Calculated properties

K₂Mg₂AsP [P4mm, tetragonal], Mg-on-K antisite, site multiplicity 1, Wyckoff letter b, coordinates 0.5, 0.5, 0.28 by r2SCAN+rVV10 with HSE06 band edges → zero phonon line (hole capture at charge 0) 1.51 eV, relaxation energy (hole capture at charge 0) 0.49 eV, mean phonon energy (hole capture at charge 0) 20 meV, lower bound on the Huang Rhys factor (hole capture at charge 0) 24.1, classical barrier to nonradiative capture (hole capture at charge 0) 0.53 eV, emission peak if radiative (hole capture at charge 0) 1.02 eV
3R-CuAlO₂, O-site vacancy by r2SCAN with HSE06 band edges (remark: further charges may be stable) → zero phonon line (electron capture at charge +1) 2.38 eV, relaxation energy (electron capture at charge +1) 0.55 eV, mean phonon energy (electron capture at charge +1) 51 meV, lower bound on the Huang Rhys factor (electron capture at charge +1) 10.9, classical barrier to nonradiative capture (electron capture at charge +1) 1.51 eV, emission peak if radiative (electron capture at charge +1) 1.83 eV